First-principles data

Pb3Sn3S4Se2 (C2/m) by PET-MAD-S 1.6 (machine-learned potential) -> unit cell volume 640.9 Å³, number of atoms in the cell 24
monoclinic MgZn$_2$O$_3$ (C2) by rigid-ion Morse (force field) -> cell volume V 283.4 Å³, number of formula units Z 4, volume per atom 11.81 Å³
rhombohedral Bi$_2$MgSe$_2$S$_2$ (R-3m) by HSE06+D3 -> volume of the conventional unit cell (hexagonal axes) 497.7 Å³, number of atoms in the cell 21
tetragonal Mn$_2$Co$_5$Sb (I4$_1$/amd) by r2SCAN -> cell volume V (32 atoms) 402.9 Å³, volume per atom 12.59 Å³
rhombohedral BiAlPAs (R3m) by PBE -> unit cell volume (hexagonal axes, 24 atoms) 667.6 Å³
hexagonal Hf$_2$ZrMo$_3$N$_6$ (P-62m) by PET-OMat-S (machine-learned potential) -> unit cell volume 131.9 Å³, number of atoms in the cell 12
orthorhombic CsNa$_2$AgO$_2$ (Fmmm) by r2SCAN -> volume of the unit cell 454.8 Å³, number of atoms in the cell 24, volume per atom 18.95 Å³
triclinic NaGdCl$_4$ (P-1) by PBE+U -> conventional cell volume 324.2 Å³, number of atoms in the cell 12, volume per atom 27.02 Å³
tetragonal In$_2$SnTe$_4$ (I-4) by r²SCAN+rVV10 -> cell volume V 494.5 Å³, number of formula units Z 2
monoclinic Al$_3$TeSe$_2$ (C2/m) by PET-OMat-S+D3(BJ) (machine-learned potential) -> volume of the conventional unit cell (Z = 4) 638.5 Å³, volume per atom 26.60 Å³
tetragonal ordered InAs$_{0.5}$Sb$_{0.5}$ (I-42d) by PBEsol -> cell volume V 500.9 Å³, number of atoms in the cell 16
rhombohedral BiSbAs$_2$ (R3m) by HSE06+D3(BJ) -> conventional cell volume (hexagonal axes, Z = 3) 311.3 Å³, volume per atom 25.94 Å³